Computed values

Q: What does r²SCAN give for NiZn (space group C2/m)?
A: The energy above hull is 68 meV/atom, the cohesive energy is 3.25 eV/atom, the states at Fermi level is 0.47 per eV per atom, the unenhanced Sommerfeld coefficient is 2.24 mJ/(mol K²) and the density is 8.83 g/cm³.

Task: estimate the r²SCAN result for RhNi3Ca2 (space group R-3m).
Answer: energy above hull 0.0 meV/atom, cohesive energy 4.17 eV/atom, states at Fermi level 0.53 per eV per atom, unenhanced Sommerfeld coefficient 7.44 mJ/(mol K²) and density 6.36 g/cm³

Q: What does r²SCAN give for SrPdCuSi2 (space group I-4m2)?
A: The energy above hull is 16 meV/atom, the cohesive energy is 4.39 eV/atom, the states at Fermi level is 0.42 per eV per atom, the unenhanced Sommerfeld coefficient is 4.90 mJ/(mol K²) and the density is 5.82 g/cm³.

Q: What does r²SCAN give for Cu2F3 (space group Imm2)?
A: The energy above hull is 134 meV/atom, the cohesive energy is 3.60 eV/atom, the states at Fermi level is 0.46 per eV per atom, the unenhanced Sommerfeld coefficient is 5.45 mJ/(mol K²) and the density is 4.95 g/cm³.